* monoclinic GeIrS [P2₁/c]: DFT (r2SCAN) elastic constant (C46) -25.4 GPa
* monoclinic Cu₂AgZn₂Ga₂ [C2/m]: DFT (r2SCAN) states at the Fermi level 0.25 per eV per atom
* tetragonal TiNbCu₂Si₄ [P4mm]: DFT (r2SCAN) colour CIELAB (L*) 77, colour CIELAB (a*) 4, colour CIELAB (b*) 1, colour CIELAB (C*) 4
* tetragonal SrCaZn [P4/nmm]: DFT (r2SCAN) bulk modulus 22 GPa
* Na4Au3Ga [I4/mcm]: G0W0 from r2SCAN lifetime of electrons at 2 eV by G0W0 4.2 fs, inelastic mean free path of electrons at 2 eV by G0W0 2.9 nm, inelastic mean free path of electrons at 5 eV by G0W0 0.9 nm, lifetime of holes at 2 eV by G0W0 3.9 fs, inelastic mean free path of holes at 2 eV by G0W0 1.8 nm
* hexagonal NpBr₃ [P6₃/m]: r2SCAN+U energy above hull 0.0 meV/atom, density 6.42 g/cm³ [observed: density = 6.62 g/cm³ (α, hexagonal)]
* monoclinic CoPd₆Pt [C2/m]: r2SCAN+SOC orbital moments (spins along b, Co) 0.097 μB, orbital moments (spins along b, Pt) 0.156 μB
* TiO₂-II, calculated at 600 K: DFT (r2SCAN) median free path (heat carriers) 6.7 nm, median speed (heat carriers) 4.0 km/s, median lifetime (heat carriers) 1.5 ps
* orthorhombic Sr₂BiVO₆ [Cmc2₁], calculated at 300 K: DFT (r2SCAN) frequency below which heat is carried in 100 nm grains (50%) 49 cm-1, frequency below which heat is carried in 100 nm grains (90%) 338 cm-1
* Fm-3m CoSi2(111) on Pm-3m ScPt(110): r2SCAN+rVV10 work of separation 3.19 J/m², shortest distance across 2.37 Å, contact potential 1.54 eV
* Ba2Nb2O7 [C2/m]: DFT-PBEsol lowest optical phonon at the zone centre (negative if imaginary) 58.37 cm⁻¹, mean electronic relative permittivity 3.350, long-wavelength refractive index (mean over directions) 1.830
* C18H24CuN6O10 [P-1]: r2SCAN+rVV10 shifted to the HSE06 gap refractive index at long wavelengths 1.71, electronic permittivity 2.93, refractive index at 589 nm 1.74, birefringence at long wavelengths 0.375, birefringence at 589 nm 0.407, Abbe number 36